Computed values

* Li2Pd2Si (space group Fddd): r²SCAN+rVV10 unit cell volume (40 atoms) 526.4 Å³, volume per atom 13.16 Å³
* ZrTi2Co2Si3 (zirconium titanium cobalt silicide) (space group No. 63): MACE-MPA-0 (machine-learned potential) unit cell volume (32 atoms) 456.7 Å³
* CsNa2Sb (cesium sodium antimonide) (space group No. 225): r²SCAN cell volume 524.2 Å³, number of atoms in the cell 16
* HfSi2C3 (space group No. 25): PET-MAD-S 1.6 (machine-learned potential) cell volume 143.8 Å³, number of atoms in the cell 12
* Mg2RuSn (space group F-43m): r²SCAN cell volume 278.4 Å³, number of atoms in the cell 16, volume per atom 17.40 Å³
* TlPd5As (thallium palladium arsenide) (space group No. 123): GGA-PBEsol volume of the unit cell 112.8 Å³, number of formula units Z 1, volume per atom 16.11 Å³
* Heusler MnFe2Ga: LAK (remark: not the ground state) unit cell volume 218.8 Å³, number of formula units Z 4
* Nb-Mo compound NbMo3 (space group No. 71): r²SCAN volume of the unit cell 258.4 Å³, number of formula units Z 4, volume per atom 16.15 Å³
* RhSCl (space group No. 164): r²SCAN+D4 volume of the conventional unit cell (6 atoms) 112.7 Å³
* CsSnIBr2 (space group P4/mbm): r²SCAN unit-cell volume 413.7 Å³, number of atoms in the cell 10
* Ce3Si (space group Pm-3m): GGA-PBE unit-cell volume 96.32 Å³, number of formula units Z 1
* AuAlS2 (gold aluminum sulfide) (space group No. 84): HSE cell volume V (Z = 2) 236.2 Å³, volume per atom 29.52 Å³